tetragonal Bi₄PtPd (P4/mmm) / r2SCAN+rVV10 / ⟨q_Bader⟩(Pd) -0.54 e / ⟨q_Bader⟩(Pt) -0.91 e / ⟨q_Bader⟩(Bi) 0.36 e
tetragonal C₂HK₅N₄ (P4/ncc) / r2SCAN+rVV10 / energy above the convex hull 0.0 meV/atom / E_coh 4.05 eV/atom / D_calc 2.09 g cm⁻³
monoclinic Cu₂Ca₂Si (C2/c) / r²SCAN / ε2 at 3 eV excluding the intraband (Drude) term 7.5 / ε2 at 5 eV excluding the intraband (Drude) term 5.4
ZnSiSb2 (I-42d) / r2SCAN+rVV10 / vibrational Helmholtz free energy at 50 K 32 meV/atom / vibrational Helmholtz free energy at 100 K 27 meV/atom / vibrational Helmholtz free energy at 200 K 7 meV/atom / vibrational Helmholtz free energy at 298 K -25 meV/atom / vibrational Helmholtz free energy at 600 K -163 meV/atom / vibrational Helmholtz free energy at 1000 K -405 meV/atom
monoclinic ordered Hf₀.₅Zr₀.₅RhBi (Pm) / r²SCAN / computed direct band gap with SOC 0.95 eV
melt-quenched amorphous SiO₂–MgO (51 mol% SiO₂, 49 mol% MgO) / r2SCAN+rVV10 (remark: a learned potential made the glass) / material density 2.765 g cm⁻³ / Young's modulus 93.702 GPa / average coordination number of the cations 4.434 / mean bond length ⟨d⟩ 1.843 Å / ΔE_form -2.986 eV/atom
orthorhombic barium peroxide (BaO₂) (Pnma) / r²SCAN / stiffness matrix element C44 27.3 GPa / stiffness matrix element C55 49.7 GPa / stiffness matrix element C66 35.6 GPa
orthorhombic In₅Pd₂Ca (Immm) / r²SCAN / bare intraband plasma frequency ħω_p 4.98 eV / smallest eigenvalue of the unscreened plasma frequency tensor 4.57 eV / lowest plasmon energy ħω_pl 11.83 eV / Q_LSP (−ε′/ε″) at 633 nm 0.65 / total solar absorptance of an opaque surface 32 % / visible light transmittance of a 10 nm film 23 %
orthorhombic NbKTeO₆ (Ima2) / r2SCAN + SOC / hole-band spin splitting 0.00 meV / spin-orbit-induced spin splitting in the conduction band 0.00 meV / k-linear conduction-band spin-splitting coefficient 0.06 eV Å
LaTaO₄(100)/CoF₂(100) heterostructure / r2SCAN+rVV10 with HSE06 band edges / valence band offset ΔEv (positive if lower in CoF₂) -0.17 eV / conduction band offset ΔEc (positive if lower in CoF₂) -0.13 eV
tetragonal Ga₄ZnCu₃La₂ (P4̄m2) / r²SCAN / electric field gradient Vzz at La 6.50 ×10²¹ V/m² / lanthanum electric field gradient (EFG) asymmetry parameter 0.24 / modulus of the lanthanum nuclear quadrupole coupling e²Qq/h 32.4 MHz / highest NQR transition frequency for La 6.89 MHz / electric field gradient Vzz at Zn -2.45 ×10²¹ V/m² / zinc electric field gradient (EFG) asymmetry parameter 0.00
M-yttrium tantalate (C2/c), substitutional W on the Ta site (W_Ta) / HSE06 (remark: further charges may be stable) / ε(0/+) − Ev 3.73 eV / Ec − ε(0/+) 1.98 eV / ε(−/0) − Ev 4.54 eV / Ec − ε(−/0) 1.18 eV / ε(3−/−) − Ev 5.53 eV / Ec − ε(3−/−) 0.18 eV
NbVB4 (P6/mmm) / r²SCAN / bare intraband plasma frequency ħω_p 6.60 eV / smallest eigenvalue of the unscreened plasma frequency tensor 6.49 eV / Q_LSP (−ε′/ε″) at 633 nm 0.84 / total solar absorptance of an opaque surface 31 % / visible light transmittance of a 10 nm film 30 % / width of the hyperbolic region 0.00 eV
monoclinic HfIn₂F₆ (C2/m) / r2SCAN+rVV10 / ⟨q_Bader⟩(In) 0.93 e / ⟨q_Bader⟩(Hf) 2.90 e / ⟨q_Bader⟩(F) -0.79 e
C36H30Br2MnO2P2 (P1) / r2SCAN+rVV10 / energy above the convex hull 155 meV/atom / E_coh 5.15 eV/atom / D_calc 1.59 g cm⁻³
Pb2ZrTiO6 (P4mm) / GW (G0W0@r2SCAN) / computed smallest direct gap 4.16 eV / quasi-particle pole strength at the valence band top 0.77 / quasiparticle weight at the conduction band minimum 0.83 / bandgap calculated with spin–orbit coupling (SOC) 3.60 eV / computed direct band gap with SOC 3.86 eV
hexagonal TaTi₃S₄ (P6̄m2) / linear response in r2SCAN / electron-phonon coupling constant 0.23
monoclinic ordered ZnSnAs₀.₅P₁.₅ (C2), substitutional Al on the Sn site (Al_Sn) / HSE06 / ε(−/0) − Ev 0.02 eV / Ec − ε(−/0) 1.37 eV
monoclinic MgNaRbO₂ (C2/c) / r²SCAN / modulus of the sodium nuclear quadrupole coupling e²Qq/h 5.80 MHz / highest NQR transition frequency for Na 2.96 MHz / electric field gradient Vzz at Mg -2.26 ×10²¹ V/m² / magnesium electric field gradient (EFG) asymmetry parameter 0.38 / modulus of the magnesium nuclear quadrupole coupling e²Qq/h 10.9 MHz / highest NQR transition frequency for Mg 3.18 MHz
ZnSiAs₂(110)/AgGaS₂(110) heterostructure, lattice match 2 / r2SCAN+rVV10 with HSE06 band edges (remark: this method missed its lab check) / valence band offset ΔEv (positive if lower in AgGaS₂) 0.95 eV / conduction band offset ΔEc (positive if lower in AgGaS₂) 0.37 eV
Ba3S4I2 (C2/c), interstitial H / DD-RSH-CAM / ε(−/+) − Ev 1.75 eV / Ec − ε(−/+) 2.37 eV
Ba4AsTe2I (I4/mmm), on the lattice of Ba4SbTe2I / PBEsol / minimum optical phonon frequency ω_min at the Γ point (imaginary modes negative) 38.74 cm⁻¹
(1 0 0)-oriented monoclinic HfMgAc₂Se₆ surface (P2₁/c) / r2SCAN+rVV10 / E_surf 0.8 J m⁻²
tetragonal CdAu₅Li₂ (I4/mmm) / r²SCAN / absorption cross section per unit volume of a small sphere in water from 400 to 700 nm 27 μm²/μm³ / absorption cross section per unit volume of a small sphere in water from 700 to 1350 nm 1.6 μm²/μm³
NiAl(110)/MgAl₂O₄(001) / r2SCAN+rVV10 (remark: this method failed a lab check: a work of adhesion's change between two substrates) / ideal work of separation (W_sep) 0.590 J m⁻² / work of adhesion (limited to the metal's work of cohesion) 0.586 J m⁻² / Young contact angle θY 135 degrees
trigonal yttrium oxyfluoride, substitutional N on the O site (N_O) / HSE06 / ε(−/0) − Ev 2.51 eV / Ec − ε(−/0) 4.13 eV
tetragonal Bi₂Ca₄Te (I4̄2d), neutral Ca monovacancy (V_Ca), under calcium-rich conditions / r2SCAN+rVV10 / formation energy E_f 3.1 eV
TiMoSn (I4/mmm) / r²SCAN / formation energy from the elements -0.2 eV/atom
tetragonal ordered Mg₀.₄Cd₀.₆Te₀.₂S₀.₈ (I4̄m2) / r2SCAN+rVV10 and r2SCAN / average ħω_LO 36 meV
Zn8S5Se3 (Pmm2), Al substituting for Zn (site 4 of 5), 1 in 16 / N12 (remark: doubtful: it includes the strain energy of another functional's geometry) / substitution energy E_sub 1.5 eV
monoclinic SbP₄O₁₂ (C2/c) / r²SCAN / closest P–O contact distance 1.44 Å / closest Sb–O contact distance 2.10 Å
orthorhombic AlLuSi (Cmcm) / r²SCAN / closest Al–Si contact distance 2.62 Å / closest Lu–Si contact distance 2.83 Å